First-principles data

Ta4WC5 (I4/mmm)
functional: r2SCAN
cell volume V: 219.1 Å³
number of atoms in the cell: 20

HgSiF6 (R-3)
functional: r2SCAN
cell volume V (hexagonal axes, Z = 3): 298.0 Å³
volume per atom: 12.42 Å³

Ge2Si3 (R-3m)
functional: r2SCAN
cell volume V (hexagonal axes): 632.6 Å³
number of formula units Z: 6

Li2MoO3(TeO3) (P21/c)
functional: PBE
cell volume V: 508.8 Å³
number of formula units Z: 4
volume per atom: 12.72 Å³

YAgCdF6 (P42nm)
functional: r2SCAN
cell volume V: 295.2 Å³
number of atoms in the cell: 18

NbIr5 (Cmmm)
functional: HSE12s
cell volume V (12 atoms): 172.1 Å³
volume per atom: 14.34 Å³

Pd13Be11Al2 (Cmmm)
functional: r2SCAN
cell volume V (52 atoms): 605.3 Å³

Nb10FeCo (I4/mmm)
functional: r2SCAN
cell volume V: 405.6 Å³
number of atoms in the cell: 24